L12 Ag3Mg (Pm-3m, No. 221) | revPBE | cell volume: 74.72 Å³ | number of formula units Z: 1 | volume per atom: 18.68 Å³
WB2 (C2/m, No. 12) | SevenNet-l3i5 (machine-learned potential) | cell volume (12 atoms): 111.4 Å³ | volume per atom: 9.283 Å³
VO(OH)2 (Amm2, No. 38) | r²SCAN+D4 | cell volume: 99.96 Å³ | number of atoms in the cell: 12
Sr3Pd2Ga3 (Cmcm, No. 63) | r²SCAN | cell volume: 802.9 Å³ | number of formula units Z: 4 | volume per atom: 25.09 Å³
LiSrP3O9 (P-1) | r²SCAN | cell volume (Z = 2): 350.0 Å³ | volume per atom: 12.50 Å³
ordered Ta0.5Nb0.5N (P-6m2, No. 187) | PET-OMat-S (machine-learned potential) | cell volume (4 atoms): 44.10 Å³
Au2Al2C3 (R3m, No. 160) | r²SCAN | cell volume (hexagonal axes, Z = 3): 281.1 Å³
RuB (Cmcm) | r²SCAN | cell volume (8 atoms): 77.12 Å³